Simulation summary

Formula  Symmetry  Case  Method  Remark  Heat of solution at saturation [eV]  Change of volume [Å³ per solute atom]
tetragonal titanium niobium nitride TiNbN2  P4/mmm  dilute-limit Al incorporation  DFT (r2SCAN)  it replaces Nb  0.21  -4.9
ScGe  Cmcm  dilute As solute  DFT (r2SCAN)  it replaces Ge  0.88  -0.1